Computed values

When an O(Cl) center in monoclinic AuAgCl4 (C2/c, monoclinic) (Wyckoff position 8f (0.12, 0.02, 0.41)) is calculated with r2SCAN+rVV10 with HSE06 band edges, the zero-phonon energy for hole capture at a centre of charge -1 is 1.57 eV, the d_FC (hole capture, initial charge state -1) is 0.19 eV, the mean phonon energy ħω for hole capture at q = -1 is 23 meV, the classical barrier height E_b for nonradiative h⁺ capture at q = -1 is 2.57 eV, the luminescence band maximum for radiative capture of a hole by the defect with charge -1 is 1.38 eV and the emission FWHM at 300 K for hole capture in charge state -1 is 0.24 eV.
When monoclinic WAlO2Cl4 (C2/m, monoclinic) is calculated with HSE06+D3, the HSE06 bulk modulus is 47 GPa, the elastic shear modulus μ at the HSE06 level is 33 GPa and the HSE06 Young's modulus is 81 GPa.
When Sr2Pd6Bi (C2/m) is calculated with DFT-r2SCAN, the 4d orbital population per Pd atom (occupied states) is 9.5, the occupied Pd 4d band center relative to the Fermi level is -2.61 eV, the 6s orbital population per Bi atom (occupied states) is 1.7, the occupied Bi 6s band center relative to the Fermi level is -11.73 eV, the 6p orbital population per Bi atom (occupied states) is 3.4 and the occupied Bi 6p band center relative to the Fermi level is -3.76 eV.
We ran r2SCAN with spin–orbit coupling on orthorhombic SnO (Pmn21, orthorhombic) and found that its hole-band spin splitting is 1 meV, its valence-band spin-splitting coefficient α is 0.05 eV Å and its CB spin splitting is 150 meV.
When triclinic Cr2Ni5O8 (P-1, triclinic) is calculated with r2SCAN+U, the largest local moment is 2.48 μB, the saturation magnetic polarisation J_s is 0.65 T and the min(E_non-FM) − E_FM is -39.1 meV per magnetic atom.
When YMgGe (I4/mmm) is calculated with DFT-r2SCAN, the interband imaginary permittivity ε″ at 0.5 eV is 20, the interband imaginary permittivity ε″ at 0.75 eV is 24, the interband imaginary permittivity ε″ at 1 eV is 23, the interband imaginary permittivity ε″ at 1.25 eV is 18, the interband imaginary permittivity ε″ at 1.5 eV is 16 and the interband imaginary permittivity ε″ at 2 eV is 13.
We ran optB88-vdW+U on spinel Ni2GeO4 and found that its total magnetic moment per atom is 0.57 μB per atom.
When an orthorhombic CS2(111) slab (Cmce, orthorhombic) is calculated with r2SCAN+rVV10, the surface energy σ is 0.10 J m-2.
When Sc on ZnO(000-1) is calculated with r2SCAN with HSE06 band edges (remark: this method failed its lab check), the Schottky barrier height for electrons is -0.34 eV and the Schottky barrier height for holes is 2.84 eV.
We ran DFT-r2SCAN on orthorhombic CuDyS2 (Pnma, orthorhombic) and found that its largest electro-optic tensor element r_ij is 0.00 pm/V, its max. electro-optic FOM (n³r) is 0.00 pm/V and its highest n³r normalized by the relative permittivity in the field direction is 0.00 pm/V.
We ran r2SCAN+U+rVV10 on C4H8N2NiO6 (P21/c) and found that its electric field gradient V_zz at N is -4.65 ×10²¹ V/m², its N-site field-gradient asymmetry parameter is 0.47, its N quadrupolar coupling constant C_Q (absolute value) is 2.30 MHz, its position of the highest-frequency peak in the nitrogen NQR spectrum is 1.99 MHz, its electric field gradient V_zz at Ni is -1.92 ×10²¹ V/m² and its Ni-site field-gradient asymmetry parameter is 0.53.
We ran PBEsol+DMFT on cubic PdIrSi (F-43m, cubic) (remark: doubtful: differences from other cells or methods may come from unequal k-meshes, smearings or other settings) and found that its maximum PM-phase persistent d-shell moment is 0.014 μB, its maximum instantaneous local moment of a d shell is 0.785 μB and its quasiparticle mass enhancement factor m*/m_b is 1.010.
When cubic IrRhMg2 (Fm-3m, cubic) is calculated with DFT-r2SCAN, the G is 71.7 GPa, the tensile modulus is 184 GPa, the lateral contraction ratio ν is 0.29, the crystal density is 9.67 g/cm^3, the B is 143 GPa and the universal elastic anisotropy (A_U) is 0.46.
We ran r2SCAN with spin–orbit coupling on hole carriers in rutile ZnF2 (P42/mnm, tetragonal) and found that its thermopower S with 1e+18 carriers/cm³ at 900 K is 917 μV/K, its thermopower S with 1e+19 carriers/cm³ at 900 K is 719 μV/K, its thermopower S with 1e+20 carriers/cm³ at 900 K is 520 μV/K and its thermopower S with 1e+21 carriers/cm³ at 900 K is 321 μV/K.
We ran r2SCAN+rVV10 on monoclinic La2(C4O4)(SO4)2·4H2O (P21/c, monoclinic) and found that its E(VB) − E(VB−1) is 0.00 eV.
We ran r2SCAN+rVV10 on triclinic Ba(OH)I·4H2O (P-1, triclinic) and found that its in-plane conduction-band effective mass is 0.39 m0, its electron DOS effective mass is 0.44 m0, its N_C (300 K) is 7.4e+18 cm⁻³, its energy separation to the next conduction band is 1.45 eV, its hole eff. mass is 2.7 m0 and its m_h* (∥ layers) is 1.8 m0.
We ran r2SCAN with HSE06 band edges on a V(Ca) center in rhombohedral CaBa2C6O6N6 (R-3, rhombohedral) (Δμ from equilibrium with the host's decomposition products) (remark: further charges may be stable) and found that its formation energy ΔE_f with the Fermi level at the center of the bandgap is 3.43 eV.
We ran DFT-r2SCAN on Li8CuAg2AuSb4 (I-42m) and found that its G is 29 GPa and its tensile modulus is 73 GPa.
We ran r2SCAN+rVV10 on monoclinic C15H7N3S2 (P21/m, monoclinic) and found that its average Bader charge of C is 0.15 e, its average Bader charge of H is 0.10 e, its average Bader charge of N is -1.28 e and its average Bader charge of S is 0.45 e.
When tetragonal La4K5Si4O16F (I-4, tetragonal) is calculated with DFT-r2SCAN, the piezoelectric stress coefficient e_33 maximized over crystal orientation is 0.04 C m⁻², the maximum longitudinal piezoelectric coefficient d_33* is 0.7 pC/N, the highest piezoelectric d constant for shear deformation is 5.0 pC/N, the magnitude of the hydrostatic piezoelectric coefficient d_h is 0.0 pC/N, the maximum g_33 over all directions is 6.8 mV m/N and the max. thickness-mode k² is 0.0 %.
We ran EAM (force field) on WPdPt (Cmcm) (+3.6% biaxial strain in the (100) plane) and found that its lowest zone-centre optic mode frequency (negative when imaginary) is 34.29 cm⁻¹.
When rhombohedral SnZrCa2O6 (R3, rhombohedral) (T = 600 K) is calculated with DFT-r2SCAN, the phonon frequency below which 50% of the heat is carried is 77 cm⁻¹ and the phonon frequency below which 90% of the heat is carried is 229 cm⁻¹.
We ran r2SCAN+rVV10 on PaICl6 (P-1) and found that its theoretical band gap E_g is 1.80 eV.
When trigonal Sc5S6 (P-31c, trigonal) is calculated with r2SCAN+rVV10, the crystal density is 3.24 g/cm^3, the cohesive energy (E_coh) is 5.78 eV atom⁻¹ and the electronic DOS g(E_F) is 0.333 per eV per atom.